DFT results

When CePdGa [Pnma] is calculated with r2SCAN meta-GGA, the principal component of the electric field gradient at the palladium site is 15.1 ×10²¹ V/m², the electric field gradient asymmetry η at the palladium nucleus is 0.03, the absolute value of eQV_zz/h at the palladium nucleus is 240 MHz, the max. NQR freq. (Pd) is 72.1 MHz, the principal component of the electric field gradient at the gallium site is 5.35 ×10²¹ V/m² and the electric field gradient asymmetry η at the gallium nucleus is 0.55.

When Sr₂InSi₂ [Cmmm] is calculated with r2SCAN meta-GGA, the C11 is 106 GPa, the C12 is 18.5 GPa, the C13 is 28.0 GPa, the C22 is 54.6 GPa, the C23 is 31.3 GPa and the C33 is 75.7 GPa.

When Ni₃PdSb₃ [Cmcm] is calculated with a learned potential, harmonic, on a structure that the potential relaxed and DFT didn't, the minimum optical mode frequency at Γ from a machine-learning force field (MLFF, imaginary modes negative) is -27 cm⁻¹, the highest Γ-point phonon frequency without LO-TO splitting (machine-learning potential) is 274 cm⁻¹, the lowest phonon frequency at cell-doubling wavevectors from a machine-learning potential (negative if imaginary) is -36 cm⁻¹, the MLIP minimum phonon frequency ω_min (negative if imaginary, otherwise 0) is -36 cm⁻¹ and the phonon ω_max (MLIP) is 274 cm⁻¹.

When the 121Sb Mössbauer spectrum of Hf2SbSe2 [R-3m] is calculated with r2SCAN+rVV10, the Sb isomer shift relative to InSb is 1.91 mm/s, the Sb quadrupole coupling constant is 1.70 mm/s, the principal component of the electric field gradient at the antimony site is -3.88 ×10²¹ V/m² and the electric field gradient asymmetry η at the antimony nucleus is 0.00.

When the (110) CoGaGe surface [F-43m] (thickness t = 11.8 Å) is calculated with WC (remark: doubtful: it includes the strain energy of another functional's geometry), the surface energy is 1.3 J/m^2.

We ran r2SCAN+U on CsNiF₃ [R-3m] and found that its dν/dP of the highest-wavenumber mode is 14.0 cm-1/GPa, its −∂ln ν/∂ln V for the topmost phonon mode is 1.50, its min. Grüneisen γ (modes ≥ 50 cm-1) is 0.04 and its elastic bulk modulus is 50 GPa.

We ran r2SCAN meta-GGA on Ca2TiO4 [Pbam] and found that its volume per atom is 12 Å³ per atom.

We ran r2SCAN+U on alpha-Cr₂O₃ (300 K) and found that its lattice thermal conductivity is 56 W m-1 K-1, its lattice thermal conductivity κ_l in the absence of isotopic disorder is 57 W m-1 K-1, its lattice thermal conductivity κ_L for 100 nm grains is 25 W m-1 K-1, its thermal diffusivity of the lattice is 19 mm²/s, its C_V per unit volume is 3.01 MJ/(m³ K) and its specific-heat-weighted anharmonic phonon linewidth in percent of frequency is 0.46. In experiments on it, the thermal conductivity is 0.04 W/(cm K) (solid near melting point).

We ran r2SCAN+SOC on PtNi₄Al₅ [P4/m] and found that its mean density of states in a window of roughly ±0.2 eV centred on E_F is 0.373 states/eV per atom.

When GeSiS₄ [I-4] (600 K) is calculated with r2SCAN meta-GGA, the frequency below which phonons contribute 50% of κ_L in 100 nm grains is 67 cm⁻¹ and the frequency below which phonons contribute 90% of κ_L in 100 nm grains is 143 cm⁻¹.

We ran r2SCAN meta-GGA on AgScSbS₄ [Imma] and found that its silver 4d density of states at the Fermi energy per eV per silver atom is 0.087, its scandium 3d density of states at the Fermi energy per eV per scandium atom is 0.31, its antimony 5s density of states at the Fermi energy per eV per antimony atom is 0.44, its antimony 5p density of states at the Fermi energy per eV per antimony atom is 0.028 and its sulfur 3p density of states at the Fermi energy per eV per sulfur atom is 0.30.

When zinc-blende BN(110) covered by Ti₅Te₄(110) is calculated with r2SCAN+rVV10, the d_min (film–substrate) is 2.19 angstrom and the interface dipole potential step ΔV is -0.66 eV.

We ran r2SCAN+rVV10 on BaSrMnSe₃ [Pnma] (300 K) and found that its median mean free path Λ of thermal energy carriers is 13 nm, its median v_g (heat carriers) is 1.8 km s⁻¹ and its median relaxation time of heat-carrying phonons is 7.3 ps.

We ran r2SCAN+rVV10 on Sc4Se3S [Pm-3m] (no spin) and found that its ρ is 4.78 g/cm³, its crystal binding energy relative to isolated atoms is 5.40 eV/atom and its Fermi-level density of states is 0.571 per eV per atom.

When Ta2Fe6B [I4/mmm] is calculated with r2SCAN meta-GGA, the Fe–B nearest-neighbor distance is 1.95 angstrom and the Ta–Fe nearest-neighbor distance is 2.60 angstrom.

We ran HSE06 + spin-orbit coupling on holes in NbPtGa [F-43m] and found that its peak relaxation-time-normalized power factor at 300 K with S at least 100 μV K⁻¹ in absolute value is 21 ×10¹⁰ W/(m K² s).